Calculated properties

* Ge3 Ti6 Zn1 (Cmcm): DFT (r2SCAN) cell volume (40 atoms) 644.4 Å³, volume per atom 16.11 Å³
* wurtz-kesterite Li2ZnSnS4: DFT (r2SCAN) cell volume (Z = 2) 342.9 Å³